DFT results

Si2Ge3 in Imma | GGA-PBEsol | unit-cell volume: 431.3 Å³ | number of formula units Z: 4
AgAlZrSe4 in I-4 | GGA-PBEsol | unit-cell volume (14 atoms): 374.3 Å³ | volume per atom: 26.73 Å³
MgCd3S4 in Amm2 | GGA-PBE | unit-cell volume: 404.6 Å³ | number of atoms in the cell: 16
ZnSrSbH in P3m1 | GGA-PBEsol | unit-cell volume: 81.72 Å³ | number of formula units Z: 1